DFT results

Q: What does vdW-DF-cx give for trigonal CsHf₂N₃ [P3̄m1]?
A: The formation enthalpy is -1.50 eV atom⁻¹.

Task: estimate the RPA@r²SCAN result for monoclinic La₂Cr₂C₃ [C2/m].
Answer: formation enthalpy -0.22 eV atom⁻¹

Task: estimate the r²SCAN+rVV10 result for orthorhombic Ti₂NbAl₅ [Pmm2].
Answer: formation enthalpy -0.44 eV atom⁻¹

Task: estimate the DFT (r2SCAN) result for orthorhombic Na₂LiZnCl₅ [Cmc2₁].
Answer: formation enthalpy -1.82 eV atom⁻¹

Task: estimate the PET-OMat-S (machine-learned potential) result for tetragonal Hf₂RuPdP₂ [P4̄m2].
Answer: formation enthalpy -0.76 eV atom⁻¹

Q: What does DFT (LDA) give for HfPtGe2 [P4/nmm]?
A: The formation enthalpy is -0.63 eV atom⁻¹.

Q: What does r²SCAN+rVV10 give for C7H4BrF2NO [P212121]?
A: The formation enthalpy is -0.38 eV atom⁻¹.

Q: What does r²SCAN+rVV10, corrected for spin-orbit coupling give for cubic double perovskite Ba₂YbTaO₆?
A: The formation enthalpy is -3.47 eV atom⁻¹.